Computed values

At the r2SCAN+rVV10 level, CsMnSb in P4/nmm shows a mn* parallel to the (001) plane of 0.38 m₀ and a conduction-band effective mass along c of 1.2 m₀.

According to r2SCAN, ErCu(TeO₃)₂Br in P2₁/c has an effective electron mass in the a direction of 25 m₀.

At the r2SCAN+rVV10 level, Tl₂Np₃SnS₈ in R3m shows a mn* parallel to the (001) plane of 20 m₀.

According to r2SCAN, Ba₆Zn₇F₂₆ in C2/m has an electron effective mass me* along the b direction of 0.53 m₀, an effective mass of conduction electrons along a direction inclined 20° to the reciprocal lattice vector a* of 0.56 m₀ and a conduction-band effective mass at 20° from the c axis of 0.57 m₀.

At the r2SCAN+rVV10 level, Rb₂Mg₃SiAs₄ in C222 shows an effective electron mass in the a direction of 0.34 m₀, a conduction-band effective mass along c of 0.36 m₀ and an electron effective mass me* along the b direction of 3.8 m₀.

At the r2SCAN+rVV10 level, KNaTiBr₆ in P312 shows a mn* parallel to the (001) plane of 8.7 m₀ and a conduction-band effective mass along c of 7.9 m₀.

According to r2SCAN, La₃AuO₆ in P2/m has an electron effective mass me* along the b direction of 0.73 m₀, an electron effective mass at 22° from [101̄] of 1.7 m₀ and an electron effective mass at 10° from [101] of 4.5 m₀.

According to r2SCAN+rVV10, C₈H₆AgN₃O₂ in P2₁/c has an electron effective mass me* along the b direction of 1.9 m₀, an electron effective mass at 16° from the a axis of 5.1 m₀ and an electron effective mass me* at 16° from the (001) normal of 38 m₀.

At the r2SCAN+U level, Cd2Fe3O8 in C2 shows an electron effective mass at 15° from the a axis of 1.3 m₀, an electron effective mass me* at 15° from the (001) normal of 2.2 m₀ and an electron effective mass me* along the b direction of 9.7 m₀.

At the r2SCAN level, CsGd(SeO₄)₂ in P3̄ shows a mn* parallel to the (001) plane of 2.1 m₀ and a conduction-band effective mass along c of 2.6 m₀.

At the r2SCAN+rVV10 level, C₁₄H₁₃Ag₂NO₅P₂ in P1̄ shows an effective electron mass in the a direction of 1.0 m₀, an electron effective mass at 7° from the b axis of 18 m₀ and an electron effective mass me* at 5° from the (001) normal of 44 m₀.

At the r2SCAN+rVV10 level, InTe in C2/m shows a conduction-band effective mass at 5° from the c axis of 0.28 m₀ and a conduction-band effective mass normal to that direction of 0.15 m₀.